First-principles data

Formula & Symmetry & Case & Functional & Remark & Result \\
\hline
Co$_{2}$Si(100)/KHgF$_{3}$(100) junction & - & - & r2SCAN+rVV10 & - & shortest distance across 1.81 Å; interface dipole -0.72 eV \\
B1 O8 P1 Pb4 & #14 & N$_{\mathrm{O}}$, site 4e at 0.21 0.72 0.16 & r2SCAN with HSE06 band edges & further charges may be stable & transition level above valence band (+3/+1) 0.86 eV; transition level below conduction band (+3/+1) 3.05 eV; transition level above valence band (+1/0) 1.03 eV; transition level below conduction band (+1/0) 2.88 eV; transition level above valence band (0/-1) 1.24 eV; transition level below conduction band (0/-1) 2.67 eV \\